DFT results

r²SCAN predicts that Ag4Sc5Zn [P4/mmm] (ε_[110] = -4.5%, uniaxial) has a density of states within about 0.2 eV of the Fermi level of 0.730 states/eV per atom and a uniaxial stress, positive in tension of -4.327 GPa.
PBEsol gives Li5PS [P4/mmm] (uniaxial [001] strain of +1.6%, laterally clamped) a lowest optical phonon at the zone centre (negative if imaginary) of 166.2 cm⁻¹, a mean electronic relative permittivity of 5.817, a long-wavelength refractive index (mean over directions) of 2.412 and a birefringence (extraordinary less ordinary index) of -0.003.
r2SCAN+U gives the (001) surface of Mg2VO4 [I41/amd] (ending in half a plane of Mg2O4 over V and Mg2O4) an outer atoms move out from slab middle (Mg) of -0.63 Å and an outer atoms move out from slab middle (O) of 0.11 Å.
PBEsol gives ordered Sn2.5Si0.5C [R3m] a density of states within about 0.2 eV of the Fermi level of 0.226 states/eV per atom.
r2SCAN+rVV10 predicts that Cs2Ge2I7Tl [C2/m] has a band centre from the valence band top (filled shells, Ge 4s) of -7.16 eV, an electrons per atom (filled shells, Ge 4p) of 2.0, an electrons per atom (filled shells, I 5p) of 5.3 and a band centre from the valence band top (filled shells, I 5p) of -2.32 eV.
r²SCAN gives a tungsten dopant on an indium site (W_In) in rock-salt indium phosphide (6.25% W doping) a density of states within about 0.4 eV of the Fermi level of 0.341 states/eV per atom.
r2SCAN with HSE06 band edges predicts that a boron antisite on the nitrogen site (B_N) in BCa3N3 [P4/mmm] (2g position, fractional coordinates 0, 0, 0.33, growth environment where the defect forms most readily) (remark: further charges may be stable) has a formation energy with Fermi level in mid gap of 2.36 eV.
r2SCAN+rVV10 predicts that SrH4P2O6 [P-1] has an energy above hull of 5 meV/atom, a cohesive energy of 4.67 eV/atom and a density of 2.83 g/cm³.
r²SCAN predicts that Ca15Ge9O32 [P1] has a Young's modulus of 115 GPa.
r²SCAN gives the 119Sn Mössbauer spectrum of Hf2Rh2Sn [P4/mbm] an isomer shift against CaSnO3 or SnO2 (Sn) of 1.63 mm/s, a quadrupole splitting (Sn) of -0.73 mm/s, a field gradient Vzz (Sn) of 8.75 ×10²¹ V/m² and a field gradient's asymmetry (Sn) of 0.00.
r²SCAN gives As2Hf6Si [P3] a volume of 18.9 Å³/atom.
r2SCAN+U gives Fe2O8PaPb [I-4m2] a magnetic moment of 0.01 μB/atom.
r²SCAN predicts that AlGe2LaPd [I-4m2] has a states at the Fermi level per eV per atom of its element (La 5d) of 0.91, a states at the Fermi level per eV per atom of its element (La 4f) of 0.20, a states at the Fermi level per eV per atom of its element (Pd 4d) of 0.38, a states at the Fermi level per eV per atom of its element (Al 3p) of 0.28, a states at the Fermi level per eV per atom of its element (Ge 4s) of 0.17 and a states at the Fermi level per eV per atom of its element (Ge 4p) of 0.33.
r2SCAN with HSE06 band edges gives a vanadium dopant on a beryllium site in chalcopyrite beryllium silicon nitride [I-42d] a zero phonon line (electron capture at charge +2) of 3.10 eV, a relaxation energy (electron capture at charge +2) of 0.71 eV, a mean phonon energy (electron capture at charge +2) of 101 meV, a lower bound on the Huang Rhys factor (electron capture at charge +2) of 7.1, a classical barrier to nonradiative capture (electron capture at charge +2) of 2.01 eV and an emission peak if radiative (electron capture at charge +2) of 2.39 eV.
r²SCAN gives AsO4Pd [C2/c] a mean Bader charge (Pd) of 1.31 e, a mean Bader charge (As) of 2.79 e and a mean Bader charge (O) of -1.02 e.
LDA gives ordered Cd0.75Hg0.25Se [Pm] (-2.4% isotropic strain within the (100) plane) an energy relative to the unstrained cell of 8.974 meV/atom and a mean in-plane stress, positive in tension of -2.182 GPa.